DFT results

According to r2SCAN+rVV10, orthorhombic LiCuSb2S4 (No. 31) has a unit cell volume of 338.7 Å³ and a number of formula units Z of 2.